Formula & Space group & Method & Remark & Result \\
\hline
orthorhombic Ga₃PAs₂ & Imm2, #44 & SevenNet-l3i5 (machine-learned potential) & - & unit-cell volume (12 atoms) 271.8 Å³; volume per atom 22.65 Å³ \\
Rb₂LiYBr₆ elpasolite & - & DFT (r2SCAN) & - & volume of the conventional unit cell (40 atoms) 1315 Å³; volume per atom 32.87 Å³ \\
orthorhombic carbon dioxide (CO₂) & Pna2₁, #33 & DFT (r2SCAN) & - & volume of the conventional unit cell (Z = 4) 90.76 Å³ \\
dhcp lanthanum & P6₃/mmc, #194 & DFT (PBEsol) & - & conventional cell volume (4 atoms) 136.9 Å³ \\
rhombohedral Pd₂AuBi₄ & R3̄m, #166 & DFT (PBEsol) & - & volume of the conventional unit cell (hexagonal axes, 21 atoms) 513.0 Å³; volume per atom 24.43 Å³ \\
rhombohedral Li₂NbAsO₆ & R3, #146 & DFT (PBE) & - & cell volume V (hexagonal axes, Z = 3) 320.5 Å³ \\
rock salt zirconium nitride & - & MS2 & - & unit cell volume 95.68 Å³; number of formula units Z 4 \\
tetragonal VZn₂Ge & P4/mmm, #123 & SevenNet-0 (machine-learned potential) & doubtful: it relaxed to a cell whose proportions differ from the given one's by over 8% & unit cell volume (Z = 1) 58.83 Å³ \\